Computed values

TaIr$_3$(100)/LaS(100) stack by r2SCAN+rVV10 -> work of separation (WoS) 2.63 J m⁻², closest atomic contact across the interface 2.70 Å, work function difference (TaIr$_3$ minus LaS) 2.97 eV